Simulation summary

- Cl<sub>6</sub>InLiPb (#163): r²SCAN+rVV10 number of electrons in occupied 6s states per Pb atom 2.0, occupied Pb 6s band centre relative to the VBM -5.85 eV, number of electrons in occupied 6p states per Pb atom 1.2, number of electrons in occupied 5s states per In atom 0.8, occupied In 5s band centre relative to the VBM -6.42 eV, number of electrons in occupied 5p states per In atom 1.4
- Cu<sub>3</sub>Ni<sub>4</sub>O<sub>12</sub>Zr (#204): r²SCAN+U number of electrons in occupied 2p states per O atom 5.0, occupied O 2p band center relative to the Fermi level -3.94 eV
- Al<sub>3</sub>N<sub>3</sub>Nb<sub>4</sub>Y<sub>2</sub> (#15): r2SCAN number of electrons in occupied 2p states per N atom 4.0, occupied N 2p band center relative to the Fermi level -5.57 eV
- lithium guanidinate (CH<sub>4</sub>LiN<sub>3</sub>) (#14): r²SCAN+rVV10 number of electrons in occupied 2p states per C atom 1.8, occupied C 2p band centre relative to the VBM -5.73 eV, number of electrons in occupied 2p states per N atom 4.2, occupied N 2p band centre relative to the VBM -3.81 eV, number of electrons in occupied 1s states per H atom 0.5, occupied H 1s band centre relative to the VBM -7.12 eV
- C<sub>14</sub>H<sub>12</sub>O<sub>4</sub>S<sub>8</sub> (#2): r²SCAN+rVV10 number of electrons in occupied 3p states per S atom 3.8, occupied S 3p band centre relative to the VBM -4.58 eV
- Cs<sub>2</sub>NaSb<sub>2</sub>Sc (#72): r²SCAN+rVV10 number of electrons in occupied 5p states per Cs atom 6.0, occupied Cs 5p band centre relative to the VBM -9.53 eV, number of electrons in occupied 3d states per Sc atom 1.6, occupied Sc 3d band centre relative to the VBM -1.08 eV, number of electrons in occupied 5s states per Sb atom 1.7, occupied Sb 5s band centre relative to the VBM -7.96 eV
- body-centered cubic lanthanum: r2SCAN number of electrons in occupied 5d states per La atom 2.3, occupied La 5d band center relative to the Fermi level -0.85 eV, number of electrons in occupied 4f states per La atom 0.1, occupied La 4f band center relative to the Fermi level -0.53 eV
- Cs3TlGe2O7 (C2/c): r2SCAN number of electrons in occupied 5p states per Cs atom 5.9, occupied Cs 5p band centre relative to the VBM -6.62 eV, number of electrons in occupied 6s states per Tl atom 0.8, occupied Tl 6s band centre relative to the VBM -5.46 eV, number of electrons in occupied 6p states per Tl atom 0.8, occupied Tl 6p band centre relative to the VBM -3.10 eV
- C<sub>3</sub>H<sub>6</sub>NNaO<sub>4</sub> (#14): r²SCAN+rVV10 number of electrons in occupied 2p states per C atom 2.5, occupied C 2p band centre relative to the VBM -4.75 eV, number of electrons in occupied 2p states per O atom 4.8, occupied O 2p band centre relative to the VBM -3.39 eV, number of electrons in occupied 2p states per N atom 3.2, occupied N 2p band centre relative to the VBM -3.70 eV
- mercuric oxide (HgO) (#154): r²SCAN+rVV10 number of electrons in occupied 5d states per Hg atom 9.7, occupied Hg 5d band centre relative to the VBM -5.52 eV, number of electrons in occupied 2p states per O atom 5.1, occupied O 2p band centre relative to the VBM -2.53 eV
- F<sub>12</sub>Na<sub>6</sub>Pt (#2): r2SCAN number of electrons in occupied 5d states per Pt atom 7.4, occupied Pt 5d band centre relative to the VBM -3.00 eV, number of electrons in occupied 2p states per F atom 5.6, occupied F 2p band centre relative to the VBM -2.46 eV
- GeInV<sub>6</sub> (#200): r2SCAN number of electrons in occupied 3d states per V atom 3.9, occupied V 3d band center relative to the Fermi level -1.49 eV, number of electrons in occupied 5s states per In atom 1.2, occupied In 5s band center relative to the Fermi level -6.85 eV, number of electrons in occupied 5p states per In atom 2.8, occupied In 5p band center relative to the Fermi level -2.78 eV
- AcCo<sub>3</sub>F<sub>12</sub>K<sub>2</sub> (#148): r²SCAN+U number of electrons in occupied 3p states per K atom 6.0, occupied K 3p band center relative to the Fermi level -11.85 eV, number of electrons in occupied 3d states per Co atom 6.9, occupied Co 3d band center relative to the Fermi level -3.59 eV, number of electrons in occupied 6d states per Ac atom 0.8, occupied Ac 6d band center relative to the Fermi level -4.39 eV
- BaMoO<sub>3</sub> (#8): r²SCAN+U number of electrons in occupied 5p states per Ba atom 5.9, occupied Ba 5p band centre relative to the VBM -12.71 eV, number of electrons in occupied 4d states per Mo atom 3.8, occupied Mo 4d band centre relative to the VBM -4.41 eV, number of electrons in occupied 2p states per O atom 5.0, occupied O 2p band centre relative to the VBM -4.07 eV
- FeO<sub>6</sub>Sr<sub>2</sub>Zr (#225): r²SCAN+U number of electrons in occupied 3d states per Fe atom 5.6, occupied Fe 3d band center relative to the Fermi level -6.11 eV, number of electrons in occupied 4d states per Zr atom 1.9, occupied Zr 4d band center relative to the Fermi level -3.75 eV, number of electrons in occupied 2p states per O atom 5.1, occupied O 2p band center relative to the Fermi level -2.72 eV
- PdIrF6 (R-3): r2SCAN number of electrons in occupied 4d states per Pd atom 8.3, occupied Pd 4d band centre relative to the VBM -2.19 eV, number of electrons in occupied 5d states per Ir atom 6.4, occupied Ir 5d band centre relative to the VBM -3.41 eV, number of electrons in occupied 2p states per F atom 5.5, occupied F 2p band centre relative to the VBM -4.94 eV
- sodalite-type Al<sub>6</sub>Cd<sub>4</sub>O<sub>12</sub>S: r2SCAN number of electrons in occupied 4d states per Cd atom 9.9, occupied Cd 4d band centre relative to the VBM -5.96 eV, number of electrons in occupied 3p states per Al atom 0.7, occupied Al 3p band centre relative to the VBM -2.70 eV, number of electrons in occupied 2p states per O atom 5.3, occupied O 2p band centre relative to the VBM -1.80 eV
- AuS<sub>2</sub>SeY<sub>4</sub> (#10): r2SCAN number of electrons in occupied 3p states per S atom 4.7, occupied S 3p band center relative to the Fermi level -5.19 eV
- Au<sub>2</sub>Cs<sub>4</sub>Te (#122): r2SCAN number of electrons in occupied 5p states per Cs atom 6.0, occupied Cs 5p band centre relative to the VBM -8.68 eV, number of electrons in occupied 5d states per Au atom 10, occupied Au 5d band centre relative to the VBM -2.33 eV, number of electrons in occupied 5s states per Te atom 1.8, occupied Te 5s band centre relative to the VBM -8.67 eV
- Ga<sub>3</sub>NiRu<sub>2</sub> (#123): r2SCAN number of electrons in occupied 4p states per Ga atom 2.1, occupied Ga 4p band center relative to the Fermi level -4.25 eV
- CsLaTa2O7 (P4/mmm): r2SCAN number of electrons in occupied 5p states per Cs atom 6.0, occupied Cs 5p band centre relative to the VBM -6.17 eV, number of electrons in occupied 5d states per La atom 1.1, occupied La 5d band centre relative to the VBM -2.74 eV, number of electrons in occupied 4f states per La atom 0.2, occupied La 4f band centre relative to the VBM -1.67 eV
- Ni5CuGa3 (P63/mcm): r2SCAN number of electrons in occupied 4p states per Ga atom 2.6, occupied Ga 4p band center relative to the Fermi level -4.12 eV
- CsAgBr2 (P4/nmm): r²SCAN+rVV10 number of electrons in occupied 5p states per Cs atom 6.0, occupied Cs 5p band centre relative to the VBM -7.70 eV, number of electrons in occupied 4d states per Ag atom 9.9, occupied Ag 4d band centre relative to the VBM -2.57 eV, number of electrons in occupied 4p states per Br atom 5.6, occupied Br 4p band centre relative to the VBM -2.26 eV
- La3Y2Rh2 (C2/m): r2SCAN number of electrons in occupied 4d states per Rh atom 8.3, occupied Rh 4d band center relative to the Fermi level -2.68 eV